First-principles data

## F1 Fe1 O3 Te1 in P2_1/c
r2SCAN+U results
m_h* (12° from c): 3.6 m_0
effective mass of holes in the b direction: 4.5 m_0
hole effective mass at 12° from the normal to the bc plane: 7.4 m_0

## O8 Se2 Tl1 Y1 in P-3m1
r²SCAN results
m_h* (ab plane): 13 m_0
hole effective mass along the c axis: 10 m_0

## Ag2MgFeF7 in Imma
r2SCAN+U results
hole eff. mass (a direction): 17 m_0
hole effective mass along the c axis: 18 m_0
effective mass of holes in the b direction: 42 m_0

## LaZn3N3 in P63/mmc
r²SCAN results
m_h* (ab plane): 0.71 m_0
hole effective mass along the c axis: 4.6 m_0

## Pr(NO3)3·6H2O in P-1
r2SCAN+rVV10 results
hole effective mass m_h* at 3° to the [1−10] axis: 19 m_0

## RbKAl2Cl8 in R-3
r2SCAN+rVV10 results
m_h* (ab plane): 15 m_0
hole effective mass along the c axis: 7.2 m_0

## Cl8 H2 Os1 Rb1 in P-1
r2SCAN+rVV10 results
hole effective mass at 19° from the a axis: 5.1 m_0
hole effective mass m_h* at 25° to the [10−1] axis: 9.6 m_0
effective hole mass at 11 degrees from the direction perpendicular to the a–c plane: 18 m_0

## NiPO4 in Pna21
r2SCAN+U results
hole effective mass along the c axis: 8.8 m_0
effective mass of holes in the b direction: 12 m_0
hole eff. mass (a direction): 17 m_0

## BaCuCmTe3 in Cmcm
r2SCAN+rVV10 results
hole eff. mass (a direction): 0.28 m_0
effective mass of holes in the b direction: 0.78 m_0
hole effective mass along the c axis: 1.4 m_0

## Na2PbUO6 in R3
r²SCAN results
m_h* (ab plane): 1.1 m_0
hole effective mass along the c axis: 1.1 m_0

## Na2LiScCl6 in R3
r²SCAN results
m_h* (ab plane): 6.0 m_0
hole effective mass along the c axis: 2.8 m_0

## Ca1 Co1 Mg30 O32 in P4/mmm
r2SCAN+U results
m_h* (ab plane): 40 m_0
hole effective mass along the c axis: 0.73 m_0

## K3Cr(PO4)2 in C2/m
r2SCAN+U results
hole eff. mass (a direction): 2.8 m_0
effective mass of holes in the b direction: 6.3 m_0

## C1 Np1 O5 Tl1 in P6_3/mmc
r²SCAN results
m_h* (ab plane): 40 m_0

## NaCa2MnBr8 in P2/m
r2SCAN+U+rVV10 results
hole effective mass m_h* at 16° to the [101] axis: 1.1 m_0
hole effective mass m_h* at 11° to the [10−1] axis: 7.2 m_0
effective mass of holes in the b direction: 20 m_0

## C11H14N2OS in P-1
r2SCAN+rVV10 results
hole effective mass at 6° from the a axis: 4.6 m_0
hole effective mass m_h* at 18° to the [101] axis: 9.7 m_0
effective hole mass at 16 degrees from the direction perpendicular to the a–c plane: 30 m_0

## K3CuNi2F9 in C2/m
r2SCAN+U results
hole effective mass m_h* at 2° to the [10−1] axis: 20 m_0
effective mass of holes in the b direction: 22 m_0

## Bi1 Ni1 O6 Sc2 in R3
r2SCAN+U results
m_h* (ab plane): 14 m_0
hole effective mass along the c axis: 14 m_0

## PbPtO2 in Imma
r²SCAN results
hole effective mass along the c axis: 0.32 m_0
hole eff. mass (a direction): 0.34 m_0
effective mass of holes in the b direction: 0.51 m_0

## Mn1 Np1 O8 Y2 in C2/m
r²SCAN results
effective mass of holes in the b direction: 2.0 m_0
hole effective mass along the c axis: 22 m_0

## C5H5BF4KNO in Pbcm
r2SCAN+rVV10 results
hole effective mass along the c axis: 1.6 m_0
effective mass of holes in the b direction: 6.6 m_0

## Ba1 Be2 F8 Zn1 in C2/m
r²SCAN results
effective mass of holes in the b direction: 12 m_0
hole effective mass at 2° from the normal to the bc plane: 27 m_0

## Al1 N1 O1 Zn1 in Pca2_1
r²SCAN results
hole effective mass along the c axis: 0.64 m_0
hole eff. mass (a direction): 2.9 m_0
effective mass of holes in the b direction: 5.6 m_0

## Bi1 I6 Sb1 in C2
r2SCAN+rVV10 results
hole effective mass m_h* at 10° to the [101] axis: 0.86 m_0
effective mass of holes in the b direction: 2.2 m_0
hole effective mass m_h* at 11° to the [10−1] axis: 4.6 m_0

## Br1 Cu1 Ga1 I3 in P1
r2SCAN+rVV10 results
hole effective mass m_h* at 13° to the [11−1] axis: 1.3 m_0
hole effective mass m_h* at 20° to the [111] axis: 2.6 m_0
hole effective mass m_h* at 22° to the [1−10] axis: 4.5 m_0

## YRhH6 in R-3m
r²SCAN results
m_h* (ab plane): 0.34 m_0
hole effective mass along the c axis: 0.24 m_0

## SrAmO4 in Pbcm
r²SCAN results
effective mass of holes in the b direction: 2.2 m_0
hole effective mass along the c axis: 5.6 m_0
hole eff. mass (a direction): 6.0 m_0

## Gd3YO6 in R-3
r²SCAN results
m_h* (ab plane): 8.1 m_0
hole effective mass along the c axis: 28 m_0

## B2 Cs4 O5 in Cm
r²SCAN results
effective mass of holes at 14° to the ab-plane normal: 7.5 m_0
effective mass of holes in the b direction: 30 m_0
hole effective mass at 14° from the a axis: 45 m_0

## F3 Ni1 O1 in P-1
r2SCAN+U+rVV10 results
hole effective mass m_h* at 18° to the [101] axis: 20 m_0

## KVO2(IO3)2 in P21/c
r²SCAN results
effective mass of holes in the b direction: 9.0 m_0

## Cu1 Mg1 Sc1 Te3 in P2_1/m
r2SCAN+rVV10 results
effective mass of holes in the b direction: 0.18 m_0
hole effective mass at 16° from the normal to the bc plane: 2.9 m_0
m_h* (16° from c): 4.4 m_0